Computed values

DFT-HSE06 gives Gd₂CN₂O₂ (space group No. 164) a computed E_gap of 5.0 eV.

DFT-HSE06 predicts that Mg3Si6As8 (space group P4332) has a computed E_gap of 2.4 eV.

DFT-r2SCAN predicts that BaLaCuS₃ (space group No. 63) has a computed E_gap of 1.6 eV.

DFT-r2SCAN predicts that beta-trisilicon tetranitride (ε_[0001] = +2%, uniaxial) has a computed E_gap of 4.5 eV. Measurements on unstrained Si3N4 (amorphous) find a band gap of 5.0 eV (stoichiometric).